Calculated properties

| formula | space group | theory | result |
|---|---|---|---|
| Ca3Ag4In2 | C2/m, no. 12 | r2SCAN | unit-cell volume (18 atoms) 442.8 Å³ |
| NaHf2TaN4 | R-3m | r2SCAN | conventional cell volume (hexagonal axes) 287.8 Å³; number of formula units Z 3 |